DFT results

We ran r2SCAN meta-GGA on the (101) surface of SnSb4O12 (space group Pbcn) (remark: perhaps lowered by a distortion) and found that its specific surface energy is 1.01 J m⁻².
When the AlCo4Fe(20-1) surface (space group C2/m, #12) is calculated with r2SCAN meta-GGA, the specific surface energy is 2.38 J m⁻².
When the Nb2Hf2Ba3KO12(001) surface (space group P-4m2, #115) is calculated with r2SCAN+rVV10, the specific surface energy is 1.31 J m⁻².
When the GaZnCu2Ni(110) surface (space group I4mm, #107) (nonmagnetic calculation) is calculated with r2SCAN meta-GGA, the specific surface energy is 1.27 J m⁻².
When the SnCo2Ti2Te(102) surface (space group I-42d, #122) (nonmagnetic calculation) is calculated with r2SCAN+rVV10, the specific surface energy is 2.12 J m⁻².
We ran BEEF-vdW on the InSc2Se(11-20) surface (space group P63/mmc, #194) (slab thickness = 5.4 Å) (remark: doubtful: it includes the strain energy of another functional's geometry) and found that its specific surface energy is 0.91 J m⁻².
We ran r2SCAN meta-GGA on the Ba3RbO2(011) surface (space group Pmmn, #59) and found that its specific surface energy is 0.22 J m⁻².
We ran r2SCAN meta-GGA on the PtGe2(110) surface (space group Fm-3m, #225) and found that its specific surface energy is 0.78 J m⁻².
When the Al3AgSc4(100) surface (space group Pmmm, #47) is calculated with r2SCAN meta-GGA, the specific surface energy is 1.58 J m⁻².
We ran r2SCAN meta-GGA on the Ru3Cr(10-12) surface (space group P63/mmc, #194) and found that its specific surface energy is 2.80 J m⁻².
We ran r2SCAN meta-GGA on the (11-20) surface of Fe3NiSi (space group R3m) and found that its specific surface energy is 2.18 J m⁻².
When the (001) surface of VAs2 (space group C2/m) (ending in As over V) is calculated with r2SCAN meta-GGA, the specific surface energy is 1.48 J m⁻².
When the AlNaK2O3(010) surface (space group C2/m, #12) is calculated with r2SCAN meta-GGA, the specific surface energy is 0.58 J m⁻².
When the Sn2GaMgBa(100) surface (space group I-4m2, #119) (slab thickness = 7.0 Å) is calculated with PET-OMAD-S (machine-learned potential), the specific surface energy is 0.57 J m⁻².
We ran r2SCAN+rVV10 on the SnAg7Ba8Te8F8(012) surface (space group F222, #22) and found that its specific surface energy is 0.54 J m⁻².
When the (010) surface of MgTi5N6 (space group C2/m) (13.4 Å film) is calculated with DFT-LDA (remark: doubtful: it includes the strain energy of another functional's geometry), the specific surface energy is 3.61 J m⁻².
When the Ni2CoFe(111) surface (space group I4/mmm, #139) is calculated with r2SCAN meta-GGA, the specific surface energy is 2.59 J m⁻².
When the CaF2-type Al2Pt(311) surface (slab thickness = 3.6 Å) is calculated with BEEF-vdW (remark: doubtful: it includes the strain energy of another functional's geometry), the specific surface energy is 1.63 J m⁻².
We ran optB88-vdW on the (110) surface of NbNi2Al (space group P4/mmm) (9.8 Å film) (remark: doubtful: it includes the strain energy of another functional's geometry) and found that its specific surface energy is 2.15 J m⁻².
When the apatite-type La3Ba2Si3O12F(10-11) surface (outermost layer a half-occupied layer of O, subsurface a half-occupied layer of La, O, a half-occupied layer of O and Si) is calculated with r2SCAN meta-GGA, the specific surface energy is 1.02 J m⁻².
When the W7Ti(102) surface (space group P4/mmm, #123) is calculated with r2SCAN meta-GGA, the specific surface energy is 3.67 J m⁻².
We ran r2SCAN meta-GGA on the (001) surface of Rb3InO3 (space group P21/c) and found that its specific surface energy is 0.34 J m⁻².
When the In3Pd2Sr2(001) surface (space group C2/m, #12) (slab thickness = 20.9 Å) is calculated with DFT (PBEsol), the specific surface energy is 0.95 J m⁻².
When the Pb2SeTe(010) surface (space group C2/m, #12) (slab thickness = 4.4 Å) is calculated with DFT-LDA (remark: doubtful: it includes the strain energy of another functional's geometry), the specific surface energy is 0.33 J m⁻².
We ran r2SCAN meta-GGA on the (001) surface of CuAl3P2Se2 (space group P-4m2) (remark: may be polar) and found that its specific surface energy is 1.22 J m⁻².
We ran r2SCAN meta-GGA on the V-phase Ni4Ti4Si7(100) surface (nonmagnetic calculation) and found that its specific surface energy is 1.98 J m⁻².
We ran r2SCAN meta-GGA on the Sc2YbS4(001) surface (space group Pnma, #62) and found that its specific surface energy is 0.56 J m⁻².
We ran r2SCAN meta-GGA on the Sn2Ba3N2(20-1) surface (space group P21/m, #11) and found that its specific surface energy is 0.50 J m⁻².
When the (0001) surface of BaSn2P2 (space group R-3m) is calculated with r2SCAN meta-GGA, the specific surface energy is 0.19 J m⁻².
We ran DFT (PBEsol) on the (010) surface of V2FePt3 (space group Cmmm) (5.7 Å film) (remark: not the ground state; doubtful) and found that its specific surface energy is 2.70 J m⁻².
When the Fe4Mo(110) surface (space group I4/m, #87) (slab thickness = 4.5 Å) is calculated with EAM (force field), the specific surface energy is 1.77 J m⁻².
We ran r2SCAN meta-GGA on the Al3Pt6Ge2Si(001) surface (space group P21, #4) and found that its specific surface energy is 0.85 J m⁻².